Simulation summary

At the DFT-HSE06 level, RbTlI2O6 (Pm) shows a calculated band gap of 4.05 eV.
According to r2SCAN+rVV10, ordered Mg₀.₅Cd₀.₅Se (Pc, No. 7) has a rms displacement along one axis at 0 K (Mg) of 0.063 Å, a rms displacement along one axis at 0 K (Cd) of 0.048 Å and a rms displacement along one axis at 0 K (Se) of 0.047 Å.
According to r2SCAN+rVV10, dicesium disulfide (P4₁2₁2, No. 92) has a formation energy of -1.15 eV per atom.
According to r2SCAN+rVV10, S1 Se1 Zr1 (P3m1, No. 156) (temperature: 300 K) has a lattice thermal conductivity (a) of 13 W/(m K), a lattice thermal conductivity (b) of 13 W/(m K) and a lattice thermal conductivity (c) of 3.1 W/(m K).
At the DFT-HSE06 level, C3H9N3O2 (P212121) shows a calculated least direct gap of 6.35 eV and a calculated band gap with spin-orbit coupling of 6.35 eV.
According to DFT-HSE06, Ir1 O12 Y6 (R3̄, No. 148) has an electronic permittivity of 4.57, a refractive index of 2.14, a birefringence of 0.068, a reflectance below the gap of 0.132 and an electronic polarisability of 33.2 Å³ per formula unit.
At the PBEsol+U level, Ba5 O14 V5 (P3̄m1, No. 164) shows a density of states within about 0.4 eV of the Fermi level of 0.212 states/eV per atom, a spin polarisation near the Fermi level of 99.70 % and a largest spin moment on one atom of 2.136 μB.
According to DFT-r2SCAN, CaZr(AsO4)2 (I-4m2) (at 600 K) has a cubic forces at classical thermal displacements percent of harmonic of 20, a four phonon percent of heat carrying phonons scattering of 12 and a tunnelling percent of conductivity of 14.
At the DFT-r2SCAN level, Cs2ReClF5 (I4mm) shows a field gradient Vzz (Cs) of -5.30 ×10²¹ V/m², a field gradient's asymmetry (Cs) of 0.68, a quadrupole coupling size (Cs) of 0.439 MHz, a highest NQR line (Cs) of 0.090 MHz, a field gradient Vzz (Re) of 4.56 ×10²¹ V/m² and a field gradient's asymmetry (Re) of 0.00.
At the DFT-HSE06 level, Pb2TeI2 (R-3m) shows a complexity factor of the holes in HSE06 of 1.1, a hole mass in HSE06, in the lightest direction of 0.25 mₑ, a hole mass in HSE06, in the heaviest direction of 1.25 mₑ, a least vertical distance from the holes' band to the next, near its edge, in HSE06 of 0.58 eV, an assured complexity factor of the holes in HSE06 of 1.1 and an assured density-of-states mass of the holes in HSE06 of 0.37 mₑ.
At the DFT-r2SCAN level, Au1 Ca1 Se3 Y1 (Cmcm, No. 63) shows an electron mass (along a) of 0.39 m_e, an electron mass (along b) of 0.50 m_e and an electron mass (along c) of 0.60 m_e.
According to DFT (LDA), La3 Ni2 Pd1 (P4/mmm, No. 123) has a density of states within about 0.2 eV of the Fermi level of 0.929 states/eV per atom.
At the r2SCAN with HSE06 band edges level, B at the Si position (BSi) in beta-moly disilicide shows a transition level above valence band (0/-1) of 0.00 eV and a transition level below conduction band (0/-1) of 0.54 eV.
At the DFT-r2SCAN level, Al7 Ca6 Ir5 (P6₃/mcm, No. 193) shows a nearest neighbours (Ir–Al) of 2.61 Å and a nearest neighbours (Ca–Ir) of 3.00 Å.
At the DFT-r2SCAN level, the 119Sn Mössbauer spectrum of N1 Sc1 Sn1 Ti2 (P4/mmm, No. 123) shows an isomer shift against CaSnO3 or SnO2 (Sn) of 1.57 mm/s, a quadrupole splitting (Sn) of -0.28 mm/s, a field gradient Vzz (Sn) of 3.31 ×10²¹ V/m² and a field gradient's asymmetry (Sn) of 0.23.
At the r2SCAN+rVV10 level, Br6 Er1 Tl3 (C2, No. 5) shows a nearest neighbours (Er–Br) of 2.76 Å and a nearest neighbours (Tl–Br) of 3.21 Å.